When the calcium nickel copper silicide CaNiCuSi2 (space group #119) is calculated with DFT-PBEsol, the B0 is 111 GPa.

We ran DFT (r2SCAN) on NaBaP3O6N3H3 (space group #12) and found that its B0 is 50 GPa.

When In2SeS (space group #160) is calculated with MACE-MPA-0 (machine-learned potential), the B0 is 28 GPa.

We ran DFT (r2SCAN) on Tl2Si3O7 (space group #113) and found that its B0 is 54 GPa.

When Sr6SeSTe4 (space group #12) is calculated with DFT-PBEsol, the B0 is 39 GPa.

When Cr2RhIr intermetallic (space group #65) is calculated with DFT (r2SCAN), the B0 is 207 GPa.

When TaAu5 (space group P-62m) is calculated with EAM (force field), the B0 is 150 GPa.

We ran DFT (r2SCAN) on Li3LaSe3 (space group R-3) and found that its B0 is 37 GPa.

We ran DFT (r2SCAN) on the lead ruthenium oxide Pb5Ru8O26 (space group #166) and found that its B0 is 136 GPa.

We ran DFT (r2SCAN) on the yttrium cobalt boride YCo2B2 (space group #139) and found that its B0 is 155 GPa.

We ran r2SCAN+rVV10 on the potassium gold arsenide K2AuAs (space group #63) and found that its B0 is 26 GPa.

We ran DFT (r2SCAN) on the lithium europium germanide LiEu2Ge3 (space group #58) and found that its B0 is 48 GPa.

We ran r2SCAN+rVV10 on Ba8PdBi5 intermetallic (space group #82) and found that its B0 is 27 GPa.

We ran DFT (r2SCAN) on Al6C3N2 (space group #166) and found that its B0 is 178 GPa.

When Ca4Ir4Ga2SiGe (space group #107) is calculated with DFT-PBEsol, the B0 is 76 GPa.

We ran DFT (r2SCAN) on thulium pentaphosphide (TmP5) (space group #11) and found that its B0 is 73 GPa.